First-principles data

Q: What does r2SCAN give for bismuth orthophosphate (BiPO₄) (#11)?
A: The ion-clamped dielectric constant is 3.79, the lattice contribution to the permittivity ε_latt is 18.7, the optical index n is 1.95, the birefringence δ is 0.118, the R (below E_g) is 0.103 and the electronic polarizability is 9.38 Å³ per formula unit.

Q: What does HSE06 give for Ba2YCu2InO7 (P4/mmm)?
A: The ion-clamped dielectric constant is 4.65, the optical index n is 2.16, the birefringence δ is 0.150, the R (below E_g) is 0.134 and the electronic polarizability is 24.1 Å³ per formula unit.

Task: estimate the r2SCAN and HSE06 result for CoSF (#10).
Answer: ion-clamped dielectric constant 5.64, lattice contribution to the permittivity ε_latt 2.19, optical index n 2.37, birefringence δ 0.567, R (below E_g) 0.166 and electronic polarizability 5.84 Å³ per formula unit

Q: What does r2SCAN0 give for wurtzite cadmium(II) selenide (#186)?
A: The ion-clamped dielectric constant is 5.61.
When it is measured, the electronic permittivity is 6.2.

Task: estimate the r2SCAN result for picromerite (K₂Mg(SO₄)₂·6H₂O).
Answer: ion-clamped dielectric constant 2.18, lattice contribution to the permittivity ε_latt 3.06, optical index n 1.48, birefringence δ 0.016, R (below E_g) 0.037 and electronic polarizability 21.8 Å³ per formula unit
As measured, it has a refractive index of 1.4629 (picromerite, at 589 nm, anisotropic crystal) and a size of the birefringence of 0.015 (picromerite).

Q: What does HSE06 give for AgTeO₂(NO₃) (#60)?
A: The ion-clamped dielectric constant is 3.71, the optical index n is 1.93, the birefringence δ is 0.136, the R (below E_g) is 0.100 and the electronic polarizability is 11.9 Å³ per formula unit.

Task: estimate the r2SCAN+U and HSE06 result for cobalt ultraphosphate (CoP₄O₁₁) (#14).
Answer: ion-clamped dielectric constant 2.43, lattice contribution to the permittivity ε_latt 2.49, optical index n 1.56, birefringence δ 0.027, R (below E_g) 0.048 and electronic polarizability 16.2 Å³ per formula unit

Task: estimate the r2SCAN result for NaAs (#14).
Answer: ion-clamped dielectric constant 8.54, lattice contribution to the permittivity ε_latt 4.49, optical index n 2.92, birefringence δ 0.569, R (below E_g) 0.240 and electronic polarizability 7.99 Å³ per formula unit

Task: estimate the HSE06 result for Ba₄O₃ (#215).
Answer: ion-clamped dielectric constant 13.9, optical index n 3.72, birefringence δ 0.000, R (below E_g) 0.332 and electronic polarizability 42.4 Å³ per formula unit

Q: What does r2SCAN give for K₂SeS₂ (#36)?
A: The ion-clamped dielectric constant is 4.57.

Q: What does r2SCAN shifted to the HSE06 gap with spin–orbit coupling give for CsAuBr₂F (#139)?
A: The ion-clamped dielectric constant is 39.0, the optical anisotropy Δn in the long-wavelength limit is 5.730, the birefringence Δn at 589 nm is 1.267, the E_onset (direct absorption, α = 1/μm) is 0.39 eV and the computed absorption onset relative to the band gap is 0.01 eV.

Task: estimate the HSE06 result for AgH₃C₅O₃S (#2).
Answer: ion-clamped dielectric constant 3.21, optical index n 1.79, birefringence δ 0.300, R (below E_g) 0.080 and electronic polarizability 14.6 Å³ per formula unit

Q: What does r2SCAN and r2SCAN+rVV10 give for CaAu₂GeSe₂S₂ (#5)?
A: The ion-clamped dielectric constant is 6.69, the lattice contribution to the permittivity ε_latt is 7.73, the optical index n is 2.59, the birefringence δ is 0.310, the R (below E_g) is 0.196 and the electronic polarizability is 30.6 Å³ per formula unit.

Q: What does r2SCAN+U with independent particles and HSE06's gap give for ilmenite-type nickel titanium trioxide (on the r2SCAN+U structure)?
A: The ion-clamped dielectric constant is 5.04.

Task: estimate the r2SCAN result for CsIn5S8 (C2/m).
Answer: ion-clamped dielectric constant 6.30, lattice contribution to the permittivity ε_latt 16.5, optical index n 2.51, birefringence δ 0.089, R (below E_g) 0.185 and electronic polarizability 52.1 Å³ per formula unit

Task: estimate the HSE06 result for Ba₃Si₂B₆O₁₆ (#2).
Answer: ion-clamped dielectric constant 2.82, optical index n 1.68, birefringence δ 0.038, R (below E_g) 0.064 and electronic polarizability 28.0 Å³ per formula unit

Task: estimate the r2SCAN result for Ba2SnF8 (C2/m).
Answer: ion-clamped dielectric constant 2.14, lattice contribution to the permittivity ε_latt 4.32, optical index n 1.46, birefringence δ 0.047, R (below E_g) 0.035 and electronic polarizability 13.3 Å³ per formula unit

Task: estimate the r2SCAN result for Ca₂BN₂Cl (#62).
Answer: ion-clamped dielectric constant 3.50, lattice contribution to the permittivity ε_latt 4.85, optical index n 1.87, birefringence δ 0.137, R (below E_g) 0.092 and electronic polarizability 11.0 Å³ per formula unit

Q: What does r2SCAN give for SrCaMgSi₂O₇ (#4)?
A: The ion-clamped dielectric constant is 2.73, the lattice contribution to the permittivity ε_latt is 6.26, the optical index n is 1.65, the birefringence δ is 0.013, the R (below E_g) is 0.060 and the electronic polarizability is 13.9 Å³ per formula unit.

Task: estimate the r2SCAN result for Ag₅AuF₄ (#8).
Answer: ion-clamped dielectric constant 5.94, lattice contribution to the permittivity ε_latt 4.91, optical index n 2.44, birefringence δ 0.342, R (below E_g) 0.175 and electronic polarizability 24.0 Å³ per formula unit

Task: estimate the HSE06 result for LiGaRh₄O₈ (#216).
Answer: ion-clamped dielectric constant 5.37, optical index n 2.32, birefringence δ 0.000, R (below E_g) 0.158 and electronic polarizability 21.5 Å³ per formula unit

Task: estimate the HSE06 result for dibismuth tricarbonate (Bi₂(CO₃)₃) (#199).
Answer: ion-clamped dielectric constant 3.21, optical index n 1.79, birefringence δ 0.000, R (below E_g) 0.081 and electronic polarizability 21.2 Å³ per formula unit

Task: estimate the HSE06 result for MgBeSe₂ (#122).
Answer: ion-clamped dielectric constant 4.95, optical index n 2.22, birefringence δ 0.007, R (below E_g) 0.144 and electronic polarizability 11.6 Å³ per formula unit

Q: What does HSE06 give for Sr₅O(AsO₄)₃ (#176)?
A: The ion-clamped dielectric constant is 2.80, the optical index n is 1.67, the birefringence δ is 0.016, the R (below E_g) is 0.063 and the electronic polarizability is 29.1 Å³ per formula unit.